Calculated properties

r2SCAN with HSE06 band edges run on β-MgSO4, interstitial H atom, in the growth that favours it most finished: formation energy with Fermi level in mid gap = 1.91 eV
r2SCAN with HSE06 band edges run on B1 MgSe, substitutional F impurity at the Se site, in the growth that favours it most finished: formation energy with Fermi level in mid gap = 0.42 eV
r2SCAN with HSE06 band edges run on Y4GeO8 (Pnma, #62), substitutional Cl impurity at the O site, site 4c at 0.12 0.25 0.78, in the growth that favours it most finished: formation energy with Fermi level in mid gap = 2.18 eV
r2SCAN with HSE06 band edges run on Ga2GeSe (I-42d, #122), Se-on-Ga antisite defect, in the growth that favours it most finished: formation energy with Fermi level in mid gap = 2.65 eV
r2SCAN with HSE06 band edges run on Tl3BS3 (P2_1/m, #11), S-on-B antisite defect, in the growth that favours it most finished: formation energy with Fermi level in mid gap = 0.74 eV
r2SCAN with HSE06 band edges run on CaAg2O4 (I4_1/a, #88), substitutional La impurity at the Ca site, in equilibrium with the phases into which the crystal would decompose (remark: further charges may be stable) finished: formation energy with Fermi level in mid gap = -0.89 eV
r2SCAN with HSE06 band edges run on Sc2(CN2)3 (R-3c), Sc vacancy, in equilibrium with the phases into which the crystal would decompose finished: formation energy with Fermi level in mid gap = 4.81 eV
r2SCAN with HSE06 band edges run on AcSF (P4/nmm, #129), substitutional N impurity at the S site, in the growth that favours it most (remark: further charges may be stable) finished: formation energy with Fermi level in mid gap = 2.18 eV
r2SCAN+rVV10 with HSE06 band edges run on CsTbZnSe3 (Cmcm, #63), Tb-on-Cs antisite defect, in the growth that favours it most (remark: further charges may be stable) finished: formation energy with Fermi level in mid gap = 2.28 eV
r2SCAN with HSE06 band edges run on Y3GaS6 (Cmc2_1, #36), vacant Ga site, in the growth that favours it most finished: formation energy with Fermi level in mid gap = 1.97 eV
r2SCAN with HSE06 band edges run on SrNb2O4 (Pbcm, #57), substitutional Cl impurity at the O site, site 4d at 0.49 0.65 0.25, in the growth that favours it most (remark: further charges may be stable) finished: formation energy with Fermi level in mid gap = 2.59 eV
r2SCAN with HSE06 band edges run on SrCa3Hf4O12 (Pm, #6), substitutional N impurity at the O site, site 2c at 0.69 0.31 0.66, in the growth that favours it most (remark: further charges may be stable) finished: formation energy with Fermi level in mid gap = 1.35 eV
r2SCAN with HSE06 band edges run on BaSi4O9 (P321, #150), interstitial O, in the growth that favours it most finished: formation energy with Fermi level in mid gap = 3.18 eV
r2SCAN+rVV10 with HSE06 band edges run on cristobalite-like GeSe2 (I-42d, #122), substitutional As impurity at the Se site, in the growth that favours it most finished: formation energy with Fermi level in mid gap = 0.95 eV
r2SCAN+rVV10 with HSE06 band edges run on Mg2SnSiAs4 (I-4, #82), vacant Mg site, site 2c at 0 0.5 0.25, in the growth that favours it most (remark: further charges may be stable) finished: formation energy with Fermi level in mid gap = 1.64 eV
r2SCAN with HSE06 band edges run on BiCoSe (P2_13, #198), substitutional Sb impurity at the Se site, in the growth that favours it most finished: formation energy with Fermi level in mid gap = 0.74 eV